ZnBe4Te5 [R3m] by DFT-r2SCAN → magnetic moment 0.00 μB per formula unit
MnPd5 [Cmmm] by WC → magnetic moment 4.91 μB per formula unit
NaMn3Co4O12 [Im-3] by PBE+U (remark: another spin order may be lower) → magnetic moment 18.0 μB per formula unit
BaCd2Bi2 [Pnma] by DFT-r2SCAN → magnetic moment 0.00 μB per formula unit